Crystal & Symmetry & Theory & Result \\
\hline
Zr$_{6}$ON & P$\bar{3}$1c & DFT (r2SCAN) & absorptive part of the interband relative permittivity at 0.5 eV 59; absorptive part of the interband relative permittivity at 0.75 eV 40; absorptive part of the interband relative permittivity at 1 eV 33; absorptive part of the interband relative permittivity at 1.25 eV 29; absorptive part of the interband relative permittivity at 1.5 eV 24; absorptive part of the interband relative permittivity at 2 eV 20 \\
CsTlCrCl$_{6}$ & P312 & r2SCAN+U+rVV10 & saturation magnetic polarisation J$_{s}$ 0.078 T \\